Simulation summary

HSE06 predicts that Al$_{2}$LiY$_{3}$ (P4/mmm, no. 123) (with the lattice vectors of Sc$_{3}$LiAl$_{2}$) has a D(E) averaged from about 0.2 eV below to about 0.2 eV above E$_{F}$ of 0.351 states/eV per atom.
LDA gives AlNb (P2$_{1}$/m, no. 11) (with the lattice vectors of VAl) a D(E) averaged from about 0.2 eV below to about 0.2 eV above E$_{F}$ of 0.594 states/eV per atom and an average v$_{F}$ of 4.012 10⁵ m/s.
r2SCAN predicts that CHfN$_{3}$V$_{3}$ (Amm2, no. 38) has a D(E) averaged from about 0.2 eV below to about 0.2 eV above E$_{F}$ of 0.523 states/eV per atom.
r2SCAN+SOC predicts that the AsC$_{2}$Hf$_{4}$Se (11-20) surface (P-6m2, no. 187) (8.5 Å slab) has a D(E) averaged from about 0.2 eV below to about 0.2 eV above E$_{F}$ of 0.434 states/eV per atom.
PBEsol gives Ag$_{2}$CoInPd (P3m1, no. 156) a D(E) averaged from about 0.2 eV below to about 0.2 eV above E$_{F}$ of 1.065 states/eV per atom, a near-E$_{F}$ spin polarization of -63.55 %, a Voigt–Reuss–Hill shear modulus of 18.92 GPa, an isotropic Young's modulus in the Voigt–Reuss–Hill (VRH) scheme of 53.77 GPa, an elastic stiffness constant C$_{11}$ of 145.9 GPa and an elastic stiffness constant C$_{12}$ of 115.7 GPa.
WC predicts that Pt$_{2}$SnU (P6$_{3}$/mmc, no. 194) (ε$_{biax}$ = +1.6% in the (0001) plane) has a D(E) averaged from about 0.2 eV below to about 0.2 eV above E$_{F}$ of 1.593 states/eV per atom, a near-E$_{F}$ spin polarization of 43.23 % and a maximum atom-resolved spin moment of 1.220 μ_B.
PBEsol gives CoNiTe2O2 (P4mm) (+1.2% biaxial strain in the (001) plane) a D(E) averaged from about 0.2 eV below to about 0.2 eV above E$_{F}$ of 0.679 states/eV per atom, a near-E$_{F}$ spin polarization of 2.72 %, a maximum atom-resolved spin moment of 0.507 μ_B and a half-trace of the in-plane stress tensor (compression negative) of 2.232 GPa.
r2SCAN+D3(BJ) predicts that BiCu (Pmma, no. 51) (biaxially strained by +2% in the (001) plane, cell otherwise fixed) (remark: doubtful) has a D(E) averaged from about 0.2 eV below to about 0.2 eV above E$_{F}$ of 0.323 states/eV per atom.
SOGGA11 predicts that MnSn$_{2}$Zr$_{6}$ (P-62m, no. 189) has a D(E) averaged from about 0.2 eV below to about 0.2 eV above E$_{F}$ of 1.138 states/eV per atom.
HSE03 gives the NiPRh (10-10) surface (P-62m, no. 189) (20.4 Å slab) a D(E) averaged from about 0.2 eV below to about 0.2 eV above E$_{F}$ of 0.343 states/eV per atom.
HSE06 gives ScZn$_{4}$Zr$_{5}$ (P4/mmm, no. 123) a D(E) averaged from about 0.2 eV below to about 0.2 eV above E$_{F}$ of 0.471 states/eV per atom.
LDA predicts that AlMn$_{2}$Sn (P4/mmm, no. 123) has a D(E) averaged from about 0.2 eV below to about 0.2 eV above E$_{F}$ of 0.910 states/eV per atom, an average v$_{F}$ of 2.929 10⁵ m/s, a near-E$_{F}$ spin polarization of -42.36 % and a maximum atom-resolved spin moment of 2.642 μ_B.
OFR2 gives MoRu2Si (P4/mmm) a D(E) averaged from about 0.2 eV below to about 0.2 eV above E$_{F}$ of 0.578 states/eV per atom and an average v$_{F}$ of 5.276 10⁵ m/s.
PBEsol gives MoW$_{3}$ (Immm, no. 71) (ε$_{biax}$ = +1% in the (010) plane) a D(E) averaged from about 0.2 eV below to about 0.2 eV above E$_{F}$ of 0.492 states/eV per atom, an average v$_{F}$ of 7.244 10⁵ m/s, a ΔE vs. the undeformed cell of 5.063 meV per atom and a half-trace of the in-plane stress tensor (compression negative) of 5.147 GPa.
WC predicts that N$_{2}$TiZr$_{3}$ (Amm2, no. 38) has a D(E) averaged from about 0.2 eV below to about 0.2 eV above E$_{F}$ of 0.531 states/eV per atom.
LDA (VWN) predicts that La3N2 (R-3m) (on the lattice of Y3N2) has a D(E) averaged from about 0.2 eV below to about 0.2 eV above E$_{F}$ of 0.391 states/eV per atom.
r2SCAN predicts that the In$_{2}$ScY$_{2}$ (100) surface (P4/mbm, no. 127) (11.7 Å slab) has a D(E) averaged from about 0.2 eV below to about 0.2 eV above E$_{F}$ of 0.948 states/eV per atom.
r2SCAN+D3(BJ) predicts that NbScSn (P4/nmm, no. 129) has a D(E) averaged from about 0.2 eV below to about 0.2 eV above E$_{F}$ of 0.949 states/eV per atom.
WC predicts that hexagonal FeGe (P6/mmm) (-3.6% uniaxial strain along [1-100]) has a D(E) averaged from about 0.2 eV below to about 0.2 eV above E$_{F}$ of 0.800 states/eV per atom, a near-E$_{F}$ spin polarization of -51.90 % and a maximum atom-resolved spin moment of 1.637 μ_B. Measurements on unstrained FeGe (hexagonal, P6/mmm) find an ordered moment of 1.7 μB (for Fe, neutron diffraction).
PBEsol gives As$_{3}$BIn$_{4}$Sb$_{2}$ (Cm, no. 8) a D(E) averaged from about 0.2 eV below to about 0.2 eV above E$_{F}$ of 0.092 states/eV per atom.
LDA predicts that Ag$_{2}$CuIn (P3m1, no. 156) (remark: doubtful) has a D(E) averaged from about 0.2 eV below to about 0.2 eV above E$_{F}$ of 0.287 states/eV per atom.
HSE06 gives AgCu$_{5}$Ni (R3m, no. 160) (biaxially strained by +2% in the (0001) plane, cell otherwise fixed) a D(E) averaged from about 0.2 eV below to about 0.2 eV above E$_{F}$ of 0.329 states/eV per atom, a ΔE vs. the undeformed cell of 9.245 meV per atom and a half-trace of the in-plane stress tensor (compression negative) of 5.357 GPa.
r2SCAN+SOC predicts that the Ge$_{2}$Ru$_{3}$Sc$_{3}$Si (10-10) surface (P-62m, no. 189) (6.0 Å slab) has a D(E) averaged from about 0.2 eV below to about 0.2 eV above E$_{F}$ of 0.728 states/eV per atom.
vdW-DF3-opt1 predicts that BiPSc$_{2}$ (P6$_{3}$/mmc, no. 194) has a D(E) averaged from about 0.2 eV below to about 0.2 eV above E$_{F}$ of 0.622 states/eV per atom.